| crystal | space group | case | functional | remark | energy per atom referenced to the C2/m atomic arrangement [meV/atom] |
|---|---|---|---|---|---|
| PbSnTe2 | P-1 | P-1 order | MS-B86bl | doubtful: it includes the strain energy of another functional's geometry | 0.834 |